First-principles data

When the (001) surface of Ni3Fe4(PO4)6 (space group P-1) (ending in half a plane of O over FeO) is calculated with r2SCAN+U, the surface energy is 0.61 J/m².
When the TiPt₃Si₆ (112̄0) surface (space group P3m1) (5.7 Å film) is calculated with hybrid DFT (HSE06) (remark: doubtful: it includes the strain energy of another functional's geometry), the surface energy is 1.41 J/m².
When the EuNiGe₃ (100) surface (space group I4mm) (6.4 Å film) is calculated with DFT (PBEsol), the surface energy is 1.01 J/m².
We ran DFT (r2SCAN) on the (11-20) surface of Ni2AgIn2 (space group P-3m1) (8.6 Å film) and found that its surface energy is 1.09 J/m².